Simulation summary

Calculations on KB4P5 (P2221, No. 17) with r2SCAN yield a total spin moment of 0.00 μB per formula unit.

With r2SCAN, we obtain for NpAu2In (Fm-3m) a net moment of 0.00 μB/formula unit.

With r2SCAN, we obtain for Ni2Pd4Zn (C2/m, No. 12) a total magnetic moment per formula unit of 2.29 μB.

Calculations on Li2HfPt2Au (P4/mmm) with r2SCAN yield a net magnetic moment of 0.00 μB/formula unit.

Calculations on Li5Fe6P6 (Cmm2, No. 35) with r2SCAN yield a total spin moment of 0.00 μB per formula unit.

With PBE, we obtain for Be2(H2PO2)3(OH) (C2, No. 5) a total magnetic moment of 0.00 μB per formula unit.

With r2SCAN, we obtain for Ti5NbIn2 (I4/mmm, No. 139) a total magnetic moment of 0.00 μB per formula unit.

With MVS, we obtain for CoPt2Sn (P4/mmm, No. 123) (remark: not the ground state) a magnetic moment of 1.89 μB per formula unit.

With PBEsol, we obtain for MnRhPd6 (Fmmm) (remark: another spin order may be lower) a magnetic moment of 4.28 μB/formula unit.

With HISS, we obtain for Na2Li2NpO5 (Cm) (remark: another spin order may be lower) a total magnetization of 1.0 μB per formula unit.

With r²SCAN+U, we obtain for CoFe3Al2O8 (P2221, No. 17) a net magnetic moment of 3.00 μB/formula unit.

Calculations on TaFePt6 (P4/mmm) with r2SCAN yield a total magnetic moment per formula unit of 4.2 μB.

With r²SCAN+U, we obtain for Sr3Cr10O16 (Pmm2) (remark: the magnetic order is undecided) a magnetic moment per formula unit of 0.01 μB.

With AM05, we obtain for TaCl3 (C2/m, No. 12) (remark: it relaxed far from the starting structure) a total spin moment of 0.00 μB per formula unit.

With HSE06, we obtain for La8Sc7CrO24 (P-1, No. 2) (remark: the magnetic order is undecided) a total spin moment of 3.00 μB/formula unit.

Calculations on CoCrO4 (I-4, No. 82) with PBE yield a magnetic moment of 3.0 μB/formula unit.

Calculations on LaPd2P2 (I4/mmm, No. 139) with r2SCAN yield a total magnetization of 0.00 μB per formula unit.

With r²SCAN+U, we obtain for NaFe2OF5 (Imm2, No. 44) a total spin moment of 0.00 μB per formula unit.

With PBE, we obtain for Zr2Pt3Ga2 (P63/mmc) a magnetic moment of 0.00 μB/formula unit.

With r2SCAN, we obtain for LaPtGa (Pnma) a total magnetic moment per formula unit of 0.00 μB.

Calculations on NiZnO2 (P-4m2, No. 115) with PBEsol (remark: not the ground state) yield a magnetic moment per formula unit of 0.00 μB.

Calculations on LaPdAl2 (Cmcm) with r2SCAN yield a magnetic moment per formula unit of 0.00 μB.

Calculations on BiCl3 (R-3, No. 148) with r²SCAN+rVV10 yield a magnetic moment per formula unit of 0.00 μB.

Calculations on Rb4ZnSb2 (R-3m, No. 166) with r²SCAN+rVV10 yield a magnetic moment per formula unit of 0.00 μB.

With LDA+SOC, we obtain for L12 CrPt3 a magnetic moment of 2.60 μB per formula unit.

Calculations on W2Co3P (P63/mmc, No. 194) with r2SCAN yield a magnetic moment of 0.00 μB per formula unit.

With r2SCAN, we obtain for TiAl2 (I41/amd, No. 141) a total magnetic moment of 0.00 μB/formula unit.

With r²SCAN+U, we obtain for Mn2O3 (R-3, No. 148) a magnetic moment per formula unit of 0.00 μB.

Calculations on RhH3 (P4/nmm, No. 129) with r2SCAN yield a magnetic moment of 0.00 μB/formula unit.

Calculations on Cs2CaBr4 (I4/mmm) with r2SCAN yield a net magnetic moment of 0.00 μB/formula unit.

Calculations on Ti4TaOs (P3m1, No. 156) with r2SCAN yield a magnetic moment of 0.20 μB/formula unit.

With PBE, we obtain for ZrV6Sb6 (P6/mmm, No. 191) a total magnetization of 0.00 μB per formula unit.